DFT results

With GGA-PBEsol, we obtain for AlB2Hf2Ir5 [P4/mbm, #127] a cell volume (Z = 2) of 268.4 Å³ and a volume per atom of 13.42 Å³.